Computed values

We ran Boltzmann equation in r2SCAN, with K's mass set to 137.3 on K2MnCr2S6 [C2/m] (temperature: 300, mass of: K, mass: 137.3) (remark: without scattering by spins) and found that its κl,avg (300 K, BTE, r2SCAN, mass of one element modified) is 4.57 W/(m·K), its maximum directional κL at 300 K from the r2SCAN phonon Boltzmann transport equation with one element's mass modified is 6.50 W/(m·K), its lattice thermal conductivity along the least conductive direction at 300 K (BTE, r2SCAN, one element's atomic mass modified) is 1.35 W/(m·K), its ratio of maximum to minimum directional lattice thermal conductivity at 300 K from the Boltzmann transport equation with r2SCAN and an altered atomic mass for one element is 4.82, its isotopically pure average lattice thermal conductivity at 300 K (r2SCAN, BTE, one element's mass changed) is 4.63 W/(m·K) and its κph,a (300 K, r2SCAN BTE, modified mass for one atomic species) is 6.50 W/(m·K).